DFT results

* Ca3CuRhO6 (#15), Ca 2p, reference: calcium, in space group 225: r²SCAN initial-state component of the XPS chemical shift -3.37 eV, final-state part of the XPS binding energy shift 2.06 eV
* 1T-TiS2 (P-3m1), Ti 2p core level, reference: titanium, in space group 194: r²SCAN initial-state component of the XPS chemical shift 1.15 eV